DFT results

the relaxation of a second structure type (r2SCAN+rVV10) gives HgAuTe₂ (R-3m) a calculated functional's gap in the chalcopyrite form of 0.00 eV.